Simulation summary

Q: What does DFT-PBEsol give for tetragonal BaNbMnAs2 (space group I-4m2, no. 119) (remark: another spin order may be lower)?
A: The net moment is 2.04 μB/formula unit.

Task: estimate the DFT-r2SCAN result for rhombohedral RhIr3Sb4Se4 (space group R3, no. 146).
Answer: magnetic moment per formula unit 0.00 μB

Q: What does r²SCAN+U give for trigonal La2WO6 (space group P321, no. 150)?
A: The net moment is 0.00 μB/formula unit.

Q: What does DFT-r2SCAN give for rhombohedral Co3Ni2Cu8 (space group R-3m, no. 166) (remark: the magnetic order is undecided)?
A: The magnetic moment is 6.93 μB/formula unit.

Task: estimate the DFT-r2SCAN result for triclinic Rb2Li2GeO4 (space group P-1, no. 2).
Answer: total spin moment 0.00 μB/formula unit

Task: estimate the DFT-r2SCAN result for monoclinic B4C (space group Cc, no. 9).
Answer: total spin moment per formula unit 0.00 μB

Task: estimate the DFT-r2SCAN result for monoclinic KCr3S5 (space group C2/m, no. 12) (remark: the magnetic order is undecided).
Answer: magnetic moment 6.00 μB per formula unit

Q: What does MS0 give for trigonal Nb3CrAl2Ge2 (space group P3m1, no. 156) (remark: not the ground state)?
A: The net magnetic moment is 3.72 μB/formula unit.